First-principles data

- ZrSnO₄ (space group I4̄m2): rigid-ion Morse (force field) (remark: doubtful: it relaxed to a cell whose proportions differ from the given one's by over 8%) volume of the conventional unit cell 165.3 Å³, number of formula units Z 2
- Mn2Co4In5Ga (space group I4/mmm): DFT (r2SCAN) (remark: doubtful) unit cell volume 374.3 Å³, number of formula units Z 2
- BaPtGaSn2 (space group Imm2): DFT-PBEsol unit cell volume 248.2 Å³, number of formula units Z 2, volume per atom 24.82 Å³
- NbWMo₂Se₈ (space group P6̄m2): rev-vdW-DF2 unit-cell volume 250.3 Å³, number of atoms in the cell 12, volume per atom 20.86 Å³
- Ga₂AlBAs₄ (space group P4̄2m): DFT-PBEsol conventional cell volume 161.9 Å³, number of formula units Z 1
- zinc-blende cadmium(II) sulfide (space group F4̄3m): Stillinger-Weber (force field) cell volume (8 atoms) 198.7 Å³
- RhNi2Cu2Al5 (space group P4mm): PET-OMat-S (machine-learned potential) cell volume 128.1 Å³, number of formula units Z 1, volume per atom 12.81 Å³
- Hf3Cu4Sn2 (space group P-62m): DFT (r2SCAN) volume of the unit cell 155.2 Å³, number of atoms in the cell 9
- Zr₃W₃N₄ (space group C2): DFT (r2SCAN) cell volume V (Z = 2) 254.4 Å³
- rock-salt HfN (space group Fm-3m): DFT (LDA) cell volume V 89.15 Å³, number of formula units Z 4
- NiInSn (space group P3m1): DFT-PBEsol cell volume 58.14 Å³, number of atoms in the cell 3
- rutile (titania): GFN1-xTB (tight binding) unit cell volume 55.57 Å³, number of atoms in the cell 6, volume per atom 9.262 Å³